{"compound": "TlInSe2", "space_group": "I4/mcm", "method": "derived from AMSET without the carriers' screening of phonons (r²SCAN's bands fitted to HSE06's, with spin-orbit coupling), and from the phonons' Boltzmann equation (r²SCAN+rVV10)", "peak n-type ZT at room temperature with the calculated lattice thermal conductivity": 0.07}